{"compound": "C10H12I8N2Te", "space_group": "C2/c", "method": "r2SCAN meta-GGA", "r2SCAN gap without the coupling [eV]": 1.24}
{"compound": "CeBaNa2Se4", "space_group": "P2/m", "method": "r2SCAN meta-GGA", "r2SCAN gap without the coupling [eV]": 0.79}
{"compound": "RbGaH2P2O6", "space_group": "P63mc", "method": "r2SCAN meta-GGA", "r2SCAN gap without the coupling [eV]": 5.32}
{"compound": "C23H34O3", "space_group": "P1", "method": "r2SCAN meta-GGA", "r2SCAN gap without the coupling [eV]": 3.80}
{"compound": "LiRbSiAs2", "space_group": "C2/m", "method": "r2SCAN meta-GGA", "r2SCAN gap without the coupling [eV]": 0.26}
{"compound": "Rb3BiSb2O6", "space_group": "P-3m1", "method": "r2SCAN meta-GGA", "r2SCAN gap without the coupling [eV]": 1.93}
{"compound": "HgLiBr3", "space_group": "Cmc21", "method": "r2SCAN meta-GGA", "r2SCAN gap without the coupling [eV]": 2.23}
{"compound": "KIn2I3", "space_group": "I4/mmm", "method": "r2SCAN meta-GGA", "r2SCAN gap without the coupling [eV]": 1.80}
{"compound": "KScMo2O8", "space_group": "P-3m1", "method": "r2SCAN meta-GGA", "r2SCAN gap without the coupling [eV]": 4.11}
{"compound": "Al2Te2Se", "space_group": "Imm2", "method": "r2SCAN meta-GGA", "r2SCAN gap without the coupling [eV]": 2.29}
{"compound": "C26H26N2O3S", "space_group": "P1", "method": "r2SCAN meta-GGA", "r2SCAN gap without the coupling [eV]": 1.72}
{"compound": "VLa3CaO8", "space_group": "Cmcm", "method": "r2SCAN meta-GGA", "r2SCAN gap without the coupling [eV]": 2.83}
{"compound": "Pb2RbP5O15", "space_group": "Pc", "method": "r2SCAN meta-GGA", "r2SCAN gap without the coupling [eV]": 4.87}
{"compound": "Ti2La2SiO9", "space_group": "C2/m", "method": "r2SCAN meta-GGA", "r2SCAN gap without the coupling [eV]": 3.10}
{"compound": "cubic In2ZnS4", "method": "r2SCAN meta-GGA", "r2SCAN gap without the coupling [eV]": 1.87, "experiment": "band gap = 2.4 eV (spinel, 80 K, photoluminescence and resonant Raman)"}
{"compound": "YHfF7", "space_group": "P21", "method": "r2SCAN meta-GGA", "r2SCAN gap without the coupling [eV]": 7.60}
{"compound": "OsLiRbO4", "space_group": "I-4", "method": "r2SCAN meta-GGA", "r2SCAN gap without the coupling [eV]": 1.31}
{"compound": "Na5OI2Br", "space_group": "Immm", "method": "r2SCAN meta-GGA", "r2SCAN gap without the coupling [eV]": 2.84}
{"compound": "Cs2SeCl2F4", "space_group": "I4/mmm", "method": "r2SCAN meta-GGA", "r2SCAN gap without the coupling [eV]": 2.82}
{"compound": "C10H17BN4O5", "space_group": "P21", "method": "r2SCAN meta-GGA", "r2SCAN gap without the coupling [eV]": 3.77}
{"compound": "In2USnO8", "space_group": "Cmmm", "method": "r2SCAN meta-GGA", "r2SCAN gap without the coupling [eV]": 1.98}
{"compound": "Ca3Sc2(SeO3)6", "space_group": "R-3c", "method": "r2SCAN meta-GGA", "r2SCAN gap without the coupling [eV]": 4.35}
{"compound": "SnGa2MgN4", "space_group": "I-42m", "method": "r2SCAN meta-GGA", "r2SCAN gap without the coupling [eV]": 1.65}
{"compound": "LiNH3I", "space_group": "Cmc21", "method": "r2SCAN meta-GGA", "r2SCAN gap without the coupling [eV]": 4.78}
{"compound": "GaVO4", "space_group": "Cmcm", "method": "r2SCAN meta-GGA", "r2SCAN gap without the coupling [eV]": 3.56}
{"compound": "PbBa2Te3", "space_group": "Immm", "method": "r2SCAN meta-GGA", "r2SCAN gap without the coupling [eV]": 1.92}
{"compound": "brannerite-type V2MgO6", "space_group": "C2/m", "method": "r2SCAN meta-GGA", "r2SCAN gap without the coupling [eV]": 3.00}